DFT-r2SCAN predicts that Al1 Ge3 La2 Pd4 [P-4m2, tetragonal] has an interband ε2 (3 eV) of 7.1 and an interband ε2 (5 eV) of 7.6. r2SCAN+rVV10 gives Cl1 H1 Lu1 [R-3m, rhombohedral] an interband ε2 (3 eV) of 6.7 and an interband ε2 (5 eV) of 0.66. DFT-r2SCAN gives Ca1 Ge2 Pd5 Y1 [P4/mmm, tetragonal] an interband ε2 (0.5 eV) of 55, an interband ε2 (0.75 eV) of 36, an interband ε2 (1 eV) of 27, an interband ε2 (1.25 eV) of 31, an interband ε2 (1.5 eV) of 28 and an interband ε2 (2 eV) of 14. r2SCAN+rVV10 gives SrPtBi2 [Cmmm] an interband ε2 (3 eV) of 11 and an interband ε2 (5 eV) of 7.8. DFT-r2SCAN gives B6 Ti5 [Cmmm, orthorhombic] an interband ε2 (0.5 eV) of 37, an interband ε2 (0.75 eV) of 30, an interband ε2 (1 eV) of 26, an interband ε2 (1.25 eV) of 18, an interband ε2 (1.5 eV) of 17 and an interband ε2 (2 eV) of 16. r2SCAN+rVV10 predicts that SbSe2 [R-3m] has an interband ε2 (3 eV) of 15 and an interband ε2 (5 eV) of 11. DFT-r2SCAN gives In1 Nb3 Ti1 [C2/m, monoclinic] an interband ε2 (0.5 eV) of 90, an interband ε2 (0.75 eV) of 65, an interband ε2 (1 eV) of 47, an interband ε2 (1.25 eV) of 39, an interband ε2 (1.5 eV) of 35 and an interband ε2 (2 eV) of 27. DFT-r2SCAN predicts that Pd3 Pt2 Ta2 [C2/m, monoclinic] has an interband ε2 (3 eV) of 28 and an interband ε2 (5 eV) of 11.